DFT results

Bi2Cu2O4Se2Sr in I4/mmm / r2SCAN+rVV10 / energy above the convex hull: 78 meV atom⁻¹ / E_coh: 4.14 eV atom⁻¹ / N(EF): 0.55 per eV per atom / band-structure Sommerfeld coefficient γ_band: 14.2 mJ/(mol K²) / calculated density: 7.20 g/cm³ / energy of formation including the spin-orbit interaction: -1.151 eV atom⁻¹
LaNi2Zn3 in P6/mmm / r²SCAN / energy above the convex hull: 14 meV atom⁻¹ / E_coh: 3.30 eV atom⁻¹ / N(EF): 0.67 per eV per atom / band-structure Sommerfeld coefficient γ_band: 9.42 mJ/(mol K²) / calculated density: 7.76 g/cm³
CuGaIrPt in F-43m / r²SCAN / energy above the convex hull: 53 meV atom⁻¹ / E_coh: 5.22 eV atom⁻¹ / N(EF): 0.33 per eV per atom / band-structure Sommerfeld coefficient γ_band: 3.08 mJ/(mol K²) / calculated density: 15.93 g/cm³ / energy of formation including the spin-orbit interaction: -0.309 eV atom⁻¹
Ge2SSe3Y6 in C2/m / r²SCAN / energy above the convex hull: 17 meV atom⁻¹ / E_coh: 5.42 eV atom⁻¹ / N(EF): 0.27 per eV per atom / band-structure Sommerfeld coefficient γ_band: 7.7 mJ/(mol K²) / calculated density: 5.42 g/cm³
AlBaGaPd2 in P4/nmm / r²SCAN / energy above the convex hull: 89 meV atom⁻¹ / E_coh: 4.04 eV atom⁻¹ / N(EF): 0.50 per eV per atom / band-structure Sommerfeld coefficient γ_band: 5.95 mJ/(mol K²) / calculated density: 6.91 g/cm³
Co8Ga in I4/mmm / r²SCAN / energy above the convex hull: 23 meV atom⁻¹ / E_coh: 4.54 eV atom⁻¹ / N(EF): 0.59 per eV per atom / band-structure Sommerfeld coefficient γ_band: 12.42 mJ/(mol K²) / calculated density: 8.99 g/cm³
Ge4Ir3NiSr2 in P-4m2 / r²SCAN / energy above the convex hull: 86 meV atom⁻¹ / E_coh: 5.10 eV atom⁻¹ / N(EF): 0.56 per eV per atom / band-structure Sommerfeld coefficient γ_band: 13.2 mJ/(mol K²) / calculated density: 9.83 g/cm³ / energy of formation including the spin-orbit interaction: -0.577 eV atom⁻¹
copper(II) oxide (CuO) in C2/m / r²SCAN / energy above the convex hull: 102 meV atom⁻¹ / E_coh: 4.04 eV atom⁻¹ / N(EF): 0.19 per eV per atom / band-structure Sommerfeld coefficient γ_band: 0.88 mJ/(mol K²) / calculated density: 6.72 g/cm³; vs measured: CuO (monoclinic, C2/c): cohesive energy = 3.8272 eV per atom (0 K); CuO (tenorite, C2/c): density = 6.4 g/cm³
Au4Cu5Ga in P-1 / r²SCAN / energy above the convex hull: 21 meV atom⁻¹ / E_coh: 3.66 eV atom⁻¹ / N(EF): 0.29 per eV per atom / band-structure Sommerfeld coefficient γ_band: 6.8 mJ/(mol K²) / calculated density: 13.63 g/cm³ / energy of formation including the spin-orbit interaction: -0.073 eV atom⁻¹
Ni25Si9 in P-3 / r²SCAN / energy above the convex hull: 12 meV atom⁻¹ / E_coh: 5.10 eV atom⁻¹ / N(EF): 0.56 per eV per atom / band-structure Sommerfeld coefficient γ_band: 44.9 mJ/(mol K²) / calculated density: 7.90 g/cm³
CoNi5Se12 in C2/m / r2SCAN+rVV10 / energy above the convex hull: 11 meV atom⁻¹ / E_coh: 3.78 eV atom⁻¹ / N(EF): 0.29 per eV per atom / band-structure Sommerfeld coefficient γ_band: 12.2 mJ/(mol K²) / calculated density: 6.43 g/cm³
RbAgPuTeSe2 in P21/m / r2SCAN+rVV10 / energy above the convex hull: 19 meV atom⁻¹ / E_coh: 3.82 eV atom⁻¹ / N(EF): 0.44 per eV per atom / band-structure Sommerfeld coefficient γ_band: 6.24 mJ/(mol K²) / calculated density: 6.47 g/cm³ / energy of formation including the spin-orbit interaction: -1.227 eV atom⁻¹
Pd2SnY2 in P4/mbm / r²SCAN / energy above the convex hull: 0.0 meV atom⁻¹ / E_coh: 4.90 eV atom⁻¹ / N(EF): 0.50 per eV per atom / band-structure Sommerfeld coefficient γ_band: 5.90 mJ/(mol K²) / calculated density: 7.72 g/cm³ / energy of formation including the spin-orbit interaction: -0.961 eV atom⁻¹
HfIr4SnZn2 in P4/mmm / r²SCAN / energy above the convex hull: 55 meV atom⁻¹ / E_coh: 5.65 eV atom⁻¹ / N(EF): 0.25 per eV per atom / band-structure Sommerfeld coefficient γ_band: 4.72 mJ/(mol K²) / calculated density: 16.21 g/cm³ / energy of formation including the spin-orbit interaction: -0.494 eV atom⁻¹
Nb3RhS6 in P6_322 / r²SCAN / energy above the convex hull: 0.0 meV atom⁻¹ / E_coh: 5.44 eV atom⁻¹ / N(EF): 0.29 per eV per atom / band-structure Sommerfeld coefficient γ_band: 6.9 mJ/(mol K²) / calculated density: 5.46 g/cm³
La3Pd8Sr in P3m1 / r²SCAN / energy above the convex hull: 70 meV atom⁻¹ / E_coh: 4.61 eV atom⁻¹ / N(EF): 0.65 per eV per atom / band-structure Sommerfeld coefficient γ_band: 18.5 mJ/(mol K²) / calculated density: 9.32 g/cm³
AgCa2Cu2 in P4/mbm / r²SCAN / energy above the convex hull: 82 meV atom⁻¹ / E_coh: 3.07 eV atom⁻¹ / N(EF): 0.40 per eV per atom / band-structure Sommerfeld coefficient γ_band: 4.75 mJ/(mol K²) / calculated density: 4.89 g/cm³
Mg3P4Ru5 in Pm / r²SCAN / energy above the convex hull: 12 meV atom⁻¹ / E_coh: 4.82 eV atom⁻¹ / N(EF): 0.46 per eV per atom / band-structure Sommerfeld coefficient γ_band: 13.0 mJ/(mol K²) / calculated density: 6.89 g/cm³
Mg3CuGa3 in C2/m / r²SCAN / energy above the convex hull: 30 meV atom⁻¹ / E_coh: 2.67 eV atom⁻¹ / N(EF): 0.31 per eV per atom / band-structure Sommerfeld coefficient γ_band: 5.11 mJ/(mol K²) / calculated density: 4.50 g/cm³
GaGe2Hf3Ir3 in P-62m / r²SCAN / energy above the convex hull: 0.0 meV atom⁻¹ / E_coh: 6.60 eV atom⁻¹ / N(EF): 0.32 per eV per atom / band-structure Sommerfeld coefficient γ_band: 6.75 mJ/(mol K²) / calculated density: 14.96 g/cm³ / energy of formation including the spin-orbit interaction: -0.921 eV atom⁻¹
La2Pd2Y in P4/mbm / r²SCAN / energy above the convex hull: 43 meV atom⁻¹ / E_coh: 4.71 eV atom⁻¹ / N(EF): 0.98 per eV per atom / band-structure Sommerfeld coefficient γ_band: 11.60 mJ/(mol K²) / calculated density: 7.27 g/cm³
B4Ru4Th in I4_1/acd / r²SCAN / energy above the convex hull: 0.0 meV atom⁻¹ / E_coh: 6.79 eV atom⁻¹ / N(EF): 0.13 per eV per atom / band-structure Sommerfeld coefficient γ_band: 2.70 mJ/(mol K²) / calculated density: 10.49 g/cm³ / energy of formation including the spin-orbit interaction: -0.583 eV atom⁻¹
ThNiAs in I41md / r²SCAN / energy above the convex hull: 0.0 meV atom⁻¹ / E_coh: 5.62 eV atom⁻¹ / N(EF): 0.67 per eV per atom / band-structure Sommerfeld coefficient γ_band: 4.74 mJ/(mol K²) / calculated density: 10.29 g/cm³ / energy of formation including the spin-orbit interaction: -1.138 eV atom⁻¹
Sc4TiZn5 in P4/mmm / r²SCAN / energy above the convex hull: 13 meV atom⁻¹ / E_coh: 3.18 eV atom⁻¹ / N(EF): 0.67 per eV per atom / band-structure Sommerfeld coefficient γ_band: 15.7 mJ/(mol K²) / calculated density: 5.16 g/cm³
BaSc4In5 in P4/mmm / r²SCAN / energy above the convex hull: 64 meV atom⁻¹ / E_coh: 3.51 eV atom⁻¹ / N(EF): 0.63 per eV per atom / band-structure Sommerfeld coefficient γ_band: 15.0 mJ/(mol K²) / calculated density: 5.93 g/cm³
AsCr2Pd8 in Immm / r²SCAN / energy above the convex hull: 69 meV atom⁻¹ / E_coh: 4.06 eV atom⁻¹ / N(EF): 0.61 per eV per atom / band-structure Sommerfeld coefficient γ_band: 15.8 mJ/(mol K²) / calculated density: 10.11 g/cm³
Br9Cs3Li2Y in P-3m1 / r2SCAN+rVV10 / energy above the convex hull: 52 meV atom⁻¹ / E_coh: 3.41 eV atom⁻¹ / N(EF): 0.48 per eV per atom / band-structure Sommerfeld coefficient γ_band: 17.1 mJ/(mol K²) / calculated density: 4.21 g/cm³
Ba2Sb3Sn2 in C2/m / r2SCAN+rVV10 / energy above the convex hull: 55 meV atom⁻¹ / E_coh: 3.52 eV atom⁻¹ / N(EF): 0.21 per eV per atom / band-structure Sommerfeld coefficient γ_band: 3.43 mJ/(mol K²) / calculated density: 5.85 g/cm³ / energy of formation including the spin-orbit interaction: -0.701 eV atom⁻¹
Hf4MnZn3 in P4/mmm / r²SCAN / energy above the convex hull: 21 meV atom⁻¹ / E_coh: 4.34 eV atom⁻¹ / N(EF): 0.36 per eV per atom / band-structure Sommerfeld coefficient γ_band: 6.72 mJ/(mol K²) / calculated density: 11.66 g/cm³ / energy of formation including the spin-orbit interaction: -0.210 eV atom⁻¹
GdAg2Zn3 in P6/mmm / r²SCAN / energy above the convex hull: 9 meV atom⁻¹ / E_coh: 2.62 eV atom⁻¹ / N(EF): 0.44 per eV per atom / band-structure Sommerfeld coefficient γ_band: 6.24 mJ/(mol K²) / calculated density: 8.69 g/cm³
MgZr2Al in P4/mmm / r²SCAN / energy above the convex hull: 66 meV atom⁻¹ / E_coh: 4.41 eV atom⁻¹ / N(EF): 0.62 per eV per atom / band-structure Sommerfeld coefficient γ_band: 5.88 mJ/(mol K²) / calculated density: 4.65 g/cm³
AlLa2Ru in P6_3cm / r²SCAN / energy above the convex hull: 30 meV atom⁻¹ / E_coh: 4.88 eV atom⁻¹ / N(EF): 1.01 per eV per atom / band-structure Sommerfeld coefficient γ_band: 9.52 mJ/(mol K²) / calculated density: 6.89 g/cm³